KNa2P in Pmmn by PBEsol → unit cell volume 219.7 Å³, number of atoms in the cell 8, volume per atom 27.46 Å³
HfO2 in C2/m by vdW-DF-cx → cell volume 257.3 Å³, number of formula units Z 6, volume per atom 14.30 Å³